Computed values

Formula & Space group & Case & Theory & Heat of solution of P on N's site [eV] & Heat of solution of P on N's site at saturation [eV] & Change of volume by one atom of P on N's site [Å³] \\
\hline
BHf$_{5}$N$_{4}$ & I4/m, tetragonal & isolated P solute atom & DFT (r2SCAN) & -0.42 & 2.30 & 12.0 \\